First-principles data

Compound & Symmetry & Functional & Result \\
\hline
ZrCrSi & Pnma & r2SCAN & maximum ρλ over the transport axes 59.1 ×10⁻¹⁶ Ω m² \\
monoclinic Ca1 La4 Ru1 & P2$_{1}$/m & r2SCAN & maximum ρλ over the transport axes 34.5 ×10⁻¹⁶ Ω m²; spin polarization of the current -14 % \\